DFT results

CuRhLa2Ge2 (space group P-6m2) was studied in r²SCAN, where its spectral reflectance R(λ) at 450 nm equals 47 %, its spectral reflectance R(λ) at 550 nm equals 42 %, its spectral reflectance R(λ) at 633 nm equals 49 % and its spectral reflectance R(λ) at 650 nm equals 56 %.
Within r²SCAN, Ga4Au4Mg5 (space group I4/m) is found to have a spectral reflectance R(λ) at 450 nm of 77 %, a spectral reflectance R(λ) at 550 nm of 79 %, a spectral reflectance R(λ) at 633 nm of 79 % and a spectral reflectance R(λ) at 650 nm of 79 %.
Ga4InAu3Sr2 (space group P-4m2) was studied in r²SCAN, where its spectral reflectance R(λ) at 450 nm equals 53 %, its spectral reflectance R(λ) at 550 nm equals 66 %, its spectral reflectance R(λ) at 633 nm equals 59 % and its spectral reflectance R(λ) at 650 nm equals 58 %.
Within r²SCAN, Ca2Zn3Ge (space group Fmmm) is found to have a spectral reflectance R(λ) at 450 nm of 47 %, a spectral reflectance R(λ) at 550 nm of 60 %, a spectral reflectance R(λ) at 633 nm of 62 % and a spectral reflectance R(λ) at 650 nm of 61 %.